| crystal | space group | system | method | remark | result |
|---|---|---|---|---|---|
| CaRuZn | C2/m | substitutional La on the Ca site (La_Ca), 1 in 12 | r²SCAN+SOC | doubtful: it includes the strain energy of another functional's geometry | substitution energy -0.2 eV |
| AgCr2Te4 | Fd-3m | - | r²SCAN+rVV10 | - | principal EFG component Vzz at the Ag site 0.00 ×10²¹ V/m²; principal EFG component Vzz at the Cr site -0.43 ×10²¹ V/m²; ηQ(Cr) 0.00; modulus of the chromium nuclear quadrupole coupling e²Qq/h 1.56 MHz; highest NQR transition frequency for Cr 0.779 MHz; principal EFG component Vzz at the Te site 5.03 ×10²¹ V/m² |
| Fe2P-type Pd2Si (10-10) on top of hexagonal SrCuAs (10-10) | - | - | r²SCAN+rVV10 | - | shortest distance across the interface 2.27 Å; interface dipole 1.04 eV |
| TiTaCrCo | F-43m | - | r²SCAN | - | reflectance at 450 nm 58 %; reflectance at 550 nm 58 %; reflectance at 633 nm 57 %; reflectance at 650 nm 57 % |
| C18H18N4O8S2Zn | P-1 | - | r²SCAN+rVV10 | - | number of 2p electrons per carbon atom in filled states 2.6; occupied C 2p band center relative to the valence band maximum -5.13 eV; number of 2p electrons per oxygen atom in filled states 4.9; occupied O 2p band center relative to the valence band maximum -3.49 eV; number of 3p electrons per sulfur atom in filled states 3.7; occupied S 3p band center relative to the valence band maximum -3.45 eV |
| GaVO4 | C2/m | - | r²SCAN | - | frequency of the lowest Γ-point optical mode (negative values denote imaginary frequencies) 98.80 cm-1; Tr(κL)/3 at 300 K 5.188 W/m-K; κl,avg (300 K, no isotope scattering) 5.194 W/m-K |
| YbRh3B2 | P6/mmm | - | SG4 | - | volume 13 Å3/atom |
| TiSnSe2 | P63/mmc | - | r²SCAN | - | Se 4p-band center vs. EF (occupied states) -3.32 eV |